Calculated properties

When In3AlN3Sb (space group P3m1) is calculated with rev-vdW-DF2, the volume of the unit cell (Z = 1) is 145.6 Å³.

When Al2InP2Sb (space group Cm, monoclinic) is calculated with DFT-r2SCAN, the volume of the unit cell is 597.8 Å³ and the number of formula units Z is 4.

We ran DFT-r2SCAN on K3HgInTeS3 (space group P21/c) and found that its volume of the unit cell (Z = 4) is 1127 Å³.

When LaSb2 (space group P4/nmm) is calculated with PET-MAD-S 1.6 (machine-learned potential), the volume of the unit cell is 183.8 Å³ and the number of atoms in the cell is 6.